DFT results

r²SCAN gives monoclinic ordered Sn<sub>0.25</sub>Si<sub>0.75</sub>O<sub>2</sub> (C2, No. 5) a unit cell volume of 386.1 Å³ and a number of atoms in the cell of 24.

PET-OMat-S (machine-learned potential) predicts that tetragonal MnFeCo<sub>5</sub>Ni (P4/mmm, No. 123) has a unit cell volume of 87.56 Å³ and a number of formula units Z of 1.

HSE06 predicts that HgPb3S2Te2 (Cm) has a unit cell volume of 548.3 Å³ and a number of formula units Z of 2.

HSE06+D3 gives monoclinic diphosphorus trisulfide (P2<sub>1</sub>/c, No. 14) a unit cell volume (20 atoms) of 480.0 Å³ and a volume per atom of 24.00 Å³.

r²SCAN predicts that Mg3PdAu (Cmcm) has a unit cell volume (20 atoms) of 349.0 Å³.

r2SCAN+rVV10 predicts that Zn2In2S5 (R3m) has a unit cell volume (hexagonal axes) of 588.3 Å³ and a number of formula units Z of 3.

MACE-MPA-0 (machine-learned potential) gives tetragonal TiRuCu (I4mm, No. 107) a unit cell volume of 84.31 Å³ and a number of formula units Z of 2.

MS2 gives hexagonal Ti<sub>3</sub>Ir<sub>2</sub>In<sub>3</sub> (P-62m, No. 189) a unit cell volume (Z = 1) of 139.2 Å³.

r2SCAN+U gives SrFe2O(PO4)2 (Pnma) a unit cell volume (56 atoms) of 702.2 Å³.

WC gives NiAs-type beryllium telluride (P6<sub>3</sub>/mmc, No. 194) a unit cell volume (4 atoms) of 75.33 Å³.

r²SCAN gives orthorhombic Au<sub>2</sub>InAl<sub>2</sub>Sn (Cmc2<sub>1</sub>, No. 36) a unit cell volume (Z = 4) of 484.1 Å³.

HSE06 gives orthorhombic NbTa<sub>2</sub>MoB<sub>4</sub> (Amm2, No. 38) a unit cell volume of 174.9 Å³ and a number of formula units Z of 2.

r2SCAN+rVV10 predicts that orthorhombic HgZn<sub>2</sub>Cl<sub>6</sub> (C222, No. 21) has a unit cell volume of 457.7 Å³ and a number of atoms in the cell of 18.

HSE06 gives Sb2O3 (Pnma) a unit cell volume (20 atoms) of 399.0 Å³.

PBEsol gives trigonal ordered PbCd<sub>0.5</sub>Zn<sub>0.5</sub>Se<sub>2</sub> (P3m1, No. 156) a unit cell volume (8 atoms) of 245.4 Å³.

r²SCAN predicts that orthorhombic Sc<sub>2</sub>Co<sub>4</sub>BCSi<sub>2</sub> (Amm2, No. 38) has a unit cell volume of 226.3 Å³ and a number of formula units Z of 2.

PBEsol gives tetragonal FeCoPt<sub>6</sub> (I4/mmm, No. 139) a unit cell volume (Z = 2) of 225.4 Å³.

PBE+U predicts that cubic Hf<sub>3</sub>GeO<sub>8</sub> (Pm-3m, No. 221) has a unit cell volume (12 atoms) of 127.4 Å³.

rev-vdW-DF2 gives monoclinic W<sub>3</sub>TeS<sub>5</sub> (Cm, No. 8) a unit cell volume (18 atoms) of 349.5 Å³.

SCAN gives tetragonal Na<sub>2</sub>CuCl<sub>3</sub> (I4/mmm, No. 139) a unit cell volume (Z = 2) of 236.6 Å³.

PBE predicts that orthorhombic FeTeSe (Pmn2<sub>1</sub>, No. 31) has a unit cell volume (6 atoms) of 113.8 Å³.

EAM (force field) gives tetragonal FeCo<sub>7</sub> (P4/mmm, No. 123) a unit cell volume (8 atoms) of 89.69 Å³ and a volume per atom of 11.21 Å³.

PBE+U gives hexagonal ErGd<sub>2</sub>Ni<sub>11</sub>B<sub>4</sub> (P6/mmm, No. 191) a unit cell volume (18 atoms) of 216.4 Å³.

LDA predicts that zinc-blende GaSb (F-43m) has a unit cell volume (Z = 4) of 222.3 Å³.